Computed values

## YNi2In2 [P4/nmm]
DFT (r2SCAN) results
formation energy relative to the convex hull: 129 meV/atom
cohesive energy: 3.97 eV per atom
density of states at the Fermi energy: 0.69 per eV per atom
unenhanced Sommerfeld coefficient γ: 8.10 mJ/(mol K²)
crystallographic density Dx: 7.51 g/cm^3

## Mg2TiHg [P4/mmm]
PBEsol+DMFT results
coefficient of the T-linear term in the electronic heat capacity: 19.664 mJ/(mol K²)

## MnTiSe4 [C2/m]
r2SCAN+rVV10 results
formation energy relative to the convex hull: 26 meV/atom
cohesive energy: 4.17 eV per atom
density of states at the Fermi energy: 0.28 per eV per atom
unenhanced Sommerfeld coefficient γ: 3.96 mJ/(mol K²)
crystallographic density Dx: 5.37 g/cm^3

## Ni2Ir2GeSi [P4/mmm]
PBEsol+DMFT results
coefficient of the T-linear term in the electronic heat capacity: 11.250 mJ/(mol K²)